First-principles data

## TaNb2N3 [P63/mmc]
PBEsol results
unit cell volume: 125.2 Å³
number of formula units Z: 2

## AuInPd2 [#123]
PBEsol results
unit cell volume: 64.95 Å³
number of formula units Z: 1

## FO5TaU [#14]
r2SCAN+rVV10 results
unit cell volume: 474.6 Å³
number of formula units Z: 4
volume per atom: 14.83 Å³

## HfO4V [#12]
HSE06 results
unit cell volume (Z = 4): 310.6 Å³

## Pb3O4 [P42/mbc]
MACE-MPA-0 (machine-learned potential) results
unit cell volume: 551.6 Å³
number of atoms in the cell: 28

## Ga2AlP3 [I-4m2]
r2SCAN results
unit cell volume: 244.4 Å³
number of atoms in the cell: 12
volume per atom: 20.37 Å³

## AsB4N3 [#187]
rev-vdW-DF2 results
unit cell volume (8 atoms): 91.00 Å³

## AgOY3 [#127]
PET-OMat-S (machine-learned potential) results
unit cell volume: 215.5 Å³
number of formula units Z: 2

## IP2S4Sc [#123]
PBEsol results
unit cell volume (8 atoms): 192.6 Å³
volume per atom: 24.07 Å³

## FePd (iron palladium) [#166]
PBEsol results
unit cell volume (hexagonal axes): 79.98 Å³
number of formula units Z: 3

## CoMnTiV [#99]
SevenNet-0 (machine-learned potential) results
unit cell volume: 49.69 Å³
number of atoms in the cell: 4

## As4Zr3 [#220]
PBEsol results
unit cell volume: 526.2 Å³
number of atoms in the cell: 28

## AlIn2Sb3 [#8]
SOGGA results
unit cell volume: 777.9 Å³
number of formula units Z: 4
volume per atom: 32.41 Å³

## BaLa2Ru [#160]
r2SCAN results
unit cell volume (hexagonal axes, Z = 3): 469.3 Å³

## As3In4P [#215]
GFN1-xTB (tight binding) results
unit cell volume: 221.4 Å³
number of atoms in the cell: 8
volume per atom: 27.67 Å³

## CsYW2O8 [P-3m1]
BLYP results
unit cell volume (12 atoms): 288.5 Å³

## AlCu2Rh2Ti3 [#25]
r2SCAN results
unit cell volume: 116.5 Å³
number of formula units Z: 1

## Li2SnO3 [C2/m]
r2SCAN+U results
unit cell volume: 238.3 Å³
number of formula units Z: 4

## GeHf2O6 [#15]
r2SCAN results
unit cell volume: 384.5 Å³
number of atoms in the cell: 36

## AsBePSi [#24]
HSE06 results
unit cell volume: 282.9 Å³
number of atoms in the cell: 16

## GaPt6Ta [#123]
PBEsol results
unit cell volume (Z = 1): 120.9 Å³
volume per atom: 15.11 Å³

## AsLa2PPt2 [#164]
r2SCAN results
unit cell volume (12 atoms): 262.7 Å³
volume per atom: 21.89 Å³

## Ga2SSe [#164]
HSE06+D3 results
unit cell volume (8 atoms): 177.8 Å³

## As3In6P2Sb [#25]
GFN1-xTB (tight binding) results
unit cell volume: 340.8 Å³
number of atoms in the cell: 12
volume per atom: 28.40 Å³

## Co2FO4P [#15]
r2SCAN+U+rVV10 results
unit cell volume: 340.8 Å³
number of atoms in the cell: 32
volume per atom: 10.65 Å³

## MnNi [#10]
PBEsol results
remark: doubtful
unit cell volume: 65.02 Å³
number of atoms in the cell: 6

## La3LuO6 [#8]
LDA results
unit cell volume (20 atoms): 294.6 Å³

## Ag4Bi2O5 [#52]
r2SCAN results
unit cell volume (Z = 4): 727.8 Å³

## GeSiC [Imm2]
PBE+D3(BJ) results
unit cell volume (12 atoms): 171.5 Å³

## Ba2HHfLuO5 [#63]
r2SCAN results
unit cell volume (Z = 4): 601.2 Å³
volume per atom: 15.03 Å³

## hexagonal lanthanum oxysulfide
PBE results
unit cell volume: 99.92 Å³
number of formula units Z: 1

## SnGe2O6 [P-31m]
r2SCAN results
unit cell volume: 91.43 Å³
number of formula units Z: 1
volume per atom: 10.16 Å³